Simulation summary

Formula, Symmetry, Method, Remark, Result
monoclinic CrRhO₄, #14, r²SCAN+U, -, volume 10.0 Å³/atom
monoclinic SrCo₃P₂, #12, r²SCAN, -, magnetisation 0.023 T; spin polarisation at Fermi level -4 %
trigonal K₃Nb₃O₆(BO₃)₂, #157, r²SCAN, -, energy above hull 0.0 meV/atom; cohesive energy 6.16 eV/atom; density 3.82 g/cm³
rhombohedral RhMn, #166, r²SCAN, not the ground state; doubtful; without LO-TO splitting, highest zone-center phonon 292 cm-1
hexagonal Th₇Rh₃, #186, optB88-vdW, -, magnetic moment 0.00 μB/atom
monoclinic CuCo₁₁O₁₆, #10, r²SCAN+U, -, hole mass (along b) 2.3 m_e; hole mass (at 9° from a) 8.4 m_e; hole mass (at 9° from the normal to the ab plane) 48 m_e
TlAuO2, Imma, r²SCAN, -, calculated band gap 0.00 eV
tetragonal AgAuGa₄, #123, r²SCAN, -, "electrons per atom (filled shells, Ga 4p) 2.0; band centre from the Fermi level (filled shells, Ga 4p) -3.75 eV"